DFT results

| formula | space group | theory | result |
|---|---|---|---|
| MgSb2O6(101) (P4_2/mnm) grown on Al2O3(01-12) (R-3c) | - | r2SCAN+rVV10 | work of separation 1.53 J/m²; shortest distance across 1.81 Å; interface dipole 0.713 eV |
| MnP4O12 | C2/c, No. 15 | r2SCAN+U shifted to the HSE06 gap | refractive index at long wavelengths 1.83; electronic permittivity 3.35; refractive index at 589 nm 1.93; birefringence at long wavelengths 0.124; birefringence at 589 nm 0.181; onset of direct absorption at 1 per μm 2.13 eV |